Computed values

We ran GGA-PBEsol on SrRhBr₆ [R3̄m, no. 166] and found that its energy of formation is -1.1 eV per atom.

When TiTa₂Mo [F4̄3m, no. 216] is calculated with RPA@r²SCAN, the energy of formation is 0.0 eV per atom.

When MgIn₂SnAs₄ [I4̄2m, no. 121] is calculated with PBEsol+D3(BJ), the energy of formation is -0.2 eV per atom.

When ScHf₂Rh₃ [P4/mmm, no. 123] is calculated with r²SCAN, the energy of formation is -1.0 eV per atom.

We ran rVV10 on CAl₄Br₆O [R3m, no. 160] and found that its energy of formation is -0.9 eV per atom.

We ran r²SCAN on Ta2Ti2Ir3Rh [Fmmm] and found that its energy of formation is -0.7 eV per atom.

When Na₂RaCoV₂O₈ [P3̄, no. 147] is calculated with r²SCAN+U, the energy of formation is -2.4 eV per atom.

We ran SCAN+rVV10 on SnZnS₂ [P6₃mc, no. 186] and found that its energy of formation is -0.6 eV per atom.

We ran r²SCAN+rVV10 on C₃₈H₂₀F₁₂N₄O₄Pd₂ [P1̄, no. 2] and found that its energy of formation is -0.4 eV per atom.

We ran r²SCAN on Li₂CuVSe₂S₂ [P2, no. 3] and found that its energy of formation is -1.0 eV per atom.

We ran r²SCAN on FrAgF₆ [R3̄m, no. 166] and found that its energy of formation is -1.5 eV per atom.

When Ta₂Pd₃S₈ [Pbam, no. 55] is calculated with r²SCAN+rVV10, the energy of formation is -0.8 eV per atom.

When Sn₂Sc₂S₅ [P3̄m1, no. 164] is calculated with r²SCAN+rVV10, the energy of formation is -1.4 eV per atom.

We ran r²SCAN on YFe₄Zn [F4̄3m, no. 216] and found that its energy of formation is 0.1 eV per atom.